First-principles data

compound	symmetry	functional	unit cell volume (hexagonal axes) [Å³]	number of atoms in the cell	volume per atom [Å³]
CdHg2Zn2S5	R3m	r²SCAN+D3(BJ)	684.6	30	22.82